Calculated properties

* Ga6LaPd in P4/mmm, no. 123: r2SCAN meta-GGA mean on-site interatomic force constant (IFC) for La 73 N/m, mean on-site interatomic force constant (IFC) for Pd 136 N/m, mean on-site interatomic force constant (IFC) for Ga 101 N/m
* C5H4CuN3O in Pnma: r2SCAN+rVV10 mean on-site interatomic force constant (IFC) for Cu 108 N/m, mean on-site interatomic force constant (IFC) for C 837 N/m, mean on-site interatomic force constant (IFC) for O 464 N/m, mean on-site interatomic force constant (IFC) for N 590 N/m, mean on-site interatomic force constant (IFC) for H 232 N/m